PBEsol predicts that beta-gallium(III) oxide (No. 12) (+3% equibiaxial strain in (010)) has a lowest zone-center optical phonon frequency (negative if imaginary) of 103.9 1/cm, an average ε∞ of 4.309 and a zero-frequency electronic refractive index (directional average) of 2.076. When unstrained Ga2O3 (C2/m) is measured, the electronic permittivity is 3.7 (from n squared) and the refractive index is 1.84 (single crystal, at 980 nm, lower of two values).